First-principles data

formula & space group & system & theory & remark & result & experimental value \\
\hline
glassy As$_{39}$Se$_{48}$Te$_{13}$ & - & - & r²SCAN+rVV10 & a learned potential made the glass & density 4.66 g/cm³ & - \\
Ba$_{3}$ZnO$_{4}$ & Amm2 & - & hybrid DFT (HSE06) & - & density 5.060 g/cm³; mean distance to the nearest neighbour 2.276 Å; lattice constant a 4.011 Å; lattice constant b 9.885 Å; lattice constant c 8.962 Å; mean distance from the Zn site to its 4 nearest neighbours 2.116 Å & - \\
NaCuHgHfO$_{4}$ & P2/c & - & DFT (r2SCAN) & - & density 7.49 g/cm³; energy above competing phases 57 meV/atom; cohesive energy 4.86 eV/atom & - \\
Sc$_{2}$In$_{2}$N$_{3}$ & P$\bar{3}$m1 & no spin & DFT (r2SCAN) & - & density 5.20 g/cm³; cohesive energy 5.11 eV/atom; states at Fermi level 0.125 per eV per atom & - \\
glassy Hf$_{0.5}$Si$_{0.23}$Lu$_{0.16}$Al$_{0.11}$O$_{1.865}$ & - & - & r²SCAN+rVV10 & a learned potential made the glass & density 7.00 g/cm³ & - \\
TaTi3Mo5 & Cm & - & DFT (r2SCAN) & - & density 9.220 g/cm³; mean distance to the nearest neighbour 2.665 Å; lattice constant a 9.491 Å; lattice constant b 4.567 Å; lattice constant c 8.183 Å; β of the conventional cell 125.2 ° & - \\
ZrPd$_{2}$Pt & Cmcm & - & DFT (r2SCAN) & - & density 12.86 g/cm³; energy above competing phases -5 meV/atom; cohesive energy 5.84 eV/atom; states at Fermi level 0.28 per eV per atom & - \\
La$_{2}$MoO$_{6}$ & C2/c & no spin & DFT (r2SCAN) & - & density 6.40 g/cm³; cohesive energy 6.36 eV/atom & - \\
glassy Zn$_{0.44}$In$_{0.3}$Ga$_{0.15}$Al$_{0.11}$O$_{1.28}$ & - & - & r²SCAN+rVV10 & a learned potential made the glass & density 5.673 g/cm³; Young's modulus 99.693 GPa; mean coordination of the cations 4.635; mean bond length 2.006 Å; formation energy -1.895 eV/atom & - \\
In7As5S3 & P3m1 & - & r²SCAN+rVV10 & - & density 5.24 g/cm³; energy above competing phases 82 meV/atom; cohesive energy 3.29 eV/atom; states at Fermi level 0.12 per eV per atom & - \\
Mg$_{31}$ZnO$_{32}$ & Pm$\bar{3}$m & - & DFT (r2SCAN) & - & density 3.71 g/cm³; energy above competing phases 3 meV/atom; cohesive energy 5.20 eV/atom & - \\
BaV$_{3}$O$_{8}$ & P2$_{1}$/m & - & r²SCAN+U & - & density 4.29 g/cm³; energy above competing phases -17 meV/atom & - \\
glassy Ta$_{0.75}$La$_{0.19}$Zn$_{0.06}$O$_{2.22}$ & - & - & r²SCAN+rVV10 & a learned potential made the glass & density 7.42 g/cm³ & - \\
glassy Ge$_{32}$Sb$_{7}$Se$_{21.6}$Si$_{16}$Te$_{23.4}$ & - & - & a learned potential & - & density 4.580 g/cm³; number density 33.157 atoms/nm³; mean coordination 3.088 & - \\
D019 WCo3 & P63/mmc & no spin & DFT (r2SCAN) & - & density 13.36 g/cm³; cohesive energy 5.40 eV/atom; states at Fermi level 1.073 per eV per atom & - \\
ordered Ge$_{0.75}$Si$_{0.25}$O$_{2}$ & Immm & - & DFT (r2SCAN) & - & density 5.803 g/cm³; mean distance to the nearest neighbour 1.825 Å; lattice constant a 5.642 Å; lattice constant b 6.150 Å; lattice constant c 6.168 Å; mean distance from the Ge site to its 6 nearest neighbours 1.880 Å & - \\
Ca3Co2O5 & P-3m1 & - & r²SCAN+U & - & density 4.44 g/cm³; energy above competing phases 90 meV/atom & - \\
Ba$_{5}$Ti$_{4}$MoO$_{15}$ & Cmmm & - & r²SCAN+U & - & density 6.24 g/cm³ & - \\
LuF3 & Pm-3m & -1.2% uniaxial strain along [001] & DFT-PBEsol & - & density 5.014 g/cm³; mean distance to the nearest neighbour 2.121 Å; shortest distance from F to its first shell of neighbours 2.108 Å; longest distance from F to its first shell of neighbours 2.134 Å; mean transverse strain 0.064 % & unstrained LuF3 (Pnma): density = 8.3 g/cm³ \\
amorphous Si23As11Se58Te8 & - & - & r²SCAN+rVV10 & a learned potential made the glass & density 3.67 g/cm³ & - \\
Co$_{24}$TaSe$_{50}$ & P$\bar{3}$m1 & - & r²SCAN+rVV10 & - & density 6.80 g/cm³; energy above competing phases 59 meV/atom; cohesive energy 3.84 eV/atom; states at Fermi level 0.48 per eV per atom & - \\
NiOs2Al3 & Cmmm & - & DFT (r2SCAN) & - & density 11.07 g/cm³; energy above competing phases -1 meV/atom; cohesive energy 5.85 eV/atom; states at Fermi level 0.27 per eV per atom & - \\
ordered Sn$_{2.5}$Ge$_{1.5}$C & Cm & - & DFT (r2SCAN) & - & density 6.042 g/cm³; mean distance to the nearest neighbour 2.338 Å; lattice constant a 13.43 Å; lattice constant b 3.999 Å; lattice constant c 9.839 Å; β of the conventional cell 119.6 ° & - \\
Rb$_{2}$Se$_{2}$O$_{7}$ & C2/c & - & DFT (r2SCAN) & - & density 3.66 g/cm³; energy above competing phases -30 meV/atom; cohesive energy 3.61 eV/atom & - \\
Sr4Mg4SnPb3 & Pm & - & DFT (r2SCAN) & - & density 5.434 g/cm³; mean distance to the nearest neighbour 3.133 Å; lattice constant a 8.254 Å; lattice constant b 4.904 Å; lattice constant c 8.968 Å; β of the conventional cell 90.13 ° & - \\
ZrBe$_{16}$Ge$_{15}$As$_{32}$ & P$\bar{4}$ & - & r²SCANh & - & density 4.87 g/cm³; energy above competing phases 31 meV/atom & - \\
InSbO3 & R-3 & - & vdW-DF3-opt2 & - & density 5.62 g/cm³; energy above competing phases 63 meV/atom & - \\
CoAl2Ge & C2/m & no spin & DFT (r2SCAN) & - & density 5.44 g/cm³; cohesive energy 4.09 eV/atom; states at Fermi level 0.345 per eV per atom & - \\
In$_{2}$B$_{6}$N$_{5}$P$_{3}$ & P3m1 & - & DFT (r2SCAN) & - & density 4.539 g/cm³; mean distance to the nearest neighbour 1.754 Å; lattice constant a 3.050 Å; lattice constant c 20.78 Å; mean distance from the In site to its first shell of neighbours 2.070 Å & - \\
melt-quenched amorphous Co$_{42}$Fe$_{27}$Ni$_{13}$Ta$_{18}$ & - & - & DFT (r2SCAN) & a learned potential made the glass & density 10.735 g/cm³; mean coordination 12.56; mean bond length 2.606 Å; formation energy 0.041 eV/atom & - \\
SnW$_{2}$Se$_{6}$ & P3 & - & r²SCAN+rVV10 & - & density 7.57 g/cm³; energy above competing phases 12 meV/atom; cohesive energy 4.60 eV/atom; states at Fermi level 0.04 per eV per atom & - \\
RbGdRuH$_{6}$ & F$\bar{4}$3m & - & DFT (r2SCAN) & - & density 5.49 g/cm³; energy above competing phases 73 meV/atom; cohesive energy 3.18 eV/atom & - \\